Simulation summary

formula; space group; theory; result
monoclinic NbP2; #12; rev-vdW-DF2; volume of the conventional unit cell (12 atoms) 193.5 Å³
hexagonal Mg2ZnBN3; #194; r2SCAN; volume of the conventional unit cell (14 atoms) 169.1 Å³
MAX-phase Ti2GeC; -; r2SCAN+rVV10; volume of the conventional unit cell (8 atoms) 105.6 Å³
tetragonal Sc4O5; #87; r2SCAN; "volume of the conventional unit cell (18 atoms) 209.2 Å³; volume per atom 11.62 Å³"
rock salt LiCl; -; PBE; "volume of the conventional unit cell 136.5 Å³; number of formula units Z 4"
rhombohedral LiAg3In; #166; r2SCAN; "volume of the conventional unit cell (hexagonal axes) 531.0 Å³; number of formula units Z 6"
orthorhombic BaI2; #31; r2SCAN+rVV10; "volume of the conventional unit cell 286.9 Å³; number of formula units Z 2; volume per atom 47.82 Å³"
HgVC4N4S4; I-4; r2SCAN; "volume of the conventional unit cell 601.8 Å³; number of atoms in the cell 28"
triclinic Li2W4O8I3Br7; #2; r2SCAN+rVV10; "volume of the conventional unit cell 1096 Å³; number of formula units Z 2"
MnGeO4; Pmn21; r2SCAN; volume of the conventional unit cell (12 atoms) 111.1 Å³
cubic TaNb3; #225; PBEsol; "volume of the conventional unit cell 280.4 Å³; number of formula units Z 4; volume per atom 17.53 Å³"
CsW2F7; P4/mmm; r2SCAN+U+rVV10; "volume of the conventional unit cell (Z = 1) 184.4 Å³; volume per atom 18.44 Å³"